Computed values

- LiRh6In5 (No. 10): r²SCAN computed E_gap 0.00 eV
- YCrW2O8 (No. 13): r²SCAN+U gravimetric heat capacity at constant volume (298 K) 0.353 kJ/(kg K)
- AuTiF6 (No. 2): HSE computed electronic band gap of a single layer 3.03 eV
- C10H8Cl2I2N2Pt (No. 15): r²SCAN+rVV10 C 2p orbital occupancy per atom 2.8, C 2p-band center vs. VBM (occupied states) -5.61 eV, I 5p orbital occupancy per atom 4.9, I 5p-band center vs. VBM (occupied states) -1.98 eV, Cl 3p orbital occupancy per atom 5.5, Cl 3p-band center vs. VBM (occupied states) -2.38 eV
- AgBO2 (Cc), interstitial O: HSE (remark: further charges may be stable) double acceptor level (-/2-) above Ev 1.15 eV, double acceptor level (-/2-) below Ec 1.63 eV
- C8H7Cl2N3S (P-1): r²SCAN+rVV10 incompressibility 12 GPa
- Yb on InP(001): r²SCAN with HSE06 band edges (remark: this method failed a lab check: a barrier's change between two contacts on one III–V crystal; this method failed a lab check: a barrier's change between two nitrides or other such compounds on Si or Ge) n-type Schottky barrier height 0.144 eV, p-type Schottky barrier height 1.19 eV
- Ag2Bi2S3Cl2 (P-1): r²SCAN + spin-orbit coupling SOC-induced valence-band spin splitting 0.00 meV, valence-band spin-splitting coefficient α 0.00 eV Å, conduction-band spin splitting Δc 0.00 meV, spin-splitting parameter α of the conduction band 0.00 eV Å
- BaNiZnAl2 (No. 107): PBEsol+SOC D(E) averaged from about 0.2 eV below to about 0.2 eV above EF 0.765 states/eV per atom
- Tl2SiS3 (No. 2), S_Si defect: r²SCAN+rVV10 with HSE06 band edges double acceptor level (-/2-) above Ev 1.54 eV, double acceptor level (-/2-) below Ec 1.10 eV, transition level (2-/4-) above Ev 1.88 eV, transition level (2-/4-) below Ec 0.76 eV
- wurtzite InN (No. 186): r²SCAN formation enthalpy -0.10 eV/atom; vs expt.: formation enthalpy -4.8 kcal/mol, or -0.104 eV/atom (298 K)
- Cr7S8 (No. 12), keeping the Cr7Se8 lattice: GGA-PBEsol D(E) averaged from about 0.4 eV below to about 0.4 eV above EF 0.596 states/eV per atom, spin polarisation near the Fermi level 44.82 %, maximum spin magnetic moment on a single atom 3.378 μB
- Nb4BBi2 (No. 87): r²SCAN average Bader volume per Nb atom 15.8 Å^3, average Bader volume per B atom 10.4 Å^3, average Bader volume per Bi atom 30.1 Å^3
- CsNaAl2Cl8 (R-3): r²SCAN+rVV10 shifted to the HSE06 gap optical absorption edge at 1 μm⁻¹ (direct transitions only) 7.22 eV, computed E_onset − Eg 0.21 eV, optical absorption edge at 10 μm⁻¹ (direct transitions only) 7.89 eV, direct absorption coefficient at 589 nm 0.00 per μm, ideal solar cell efficiency for a 0.5 μm thick absorber with direct absorption only 0.0 %
- Li3PrBi2 (No. 164): r²SCAN + spin-orbit coupling (remark: The undoped crystal's own electrons and holes change the coefficient by 10 μV/K or more up to 10²⁰ per cm³ at 300 K, up to 10²⁰ at 600 K and up to 10²⁰ at 900 K, and the second set's often at heavier doping and lower temperature too. Those values, of which some even have their sign reversed, hang on the overlap, and on giving electrons and holes the same relaxation time. r2SCAN can close a real gap. In the DFT code and without spin-orbit coupling, HSE06 gives these bands no gap) undoped thermopower S at 300 K with relaxation time inversely proportional to the DOS 21 μV K⁻¹, undoped thermopower S at 600 K with relaxation time inversely proportional to the DOS 43 μV K⁻¹, undoped thermopower S at 900 K with relaxation time inversely proportional to the DOS 50 μV K⁻¹
- Ba2CoO4 (No. 63): r²SCAN+U effective electron mass in the a direction 4.2 m_e, electron effective mass along b 8.8 m_e